Calculated properties

[r2SCAN+U] Na₆Cu₃Ti₂SnO₁₂ (#12): formation energy = -2.00 eV/atom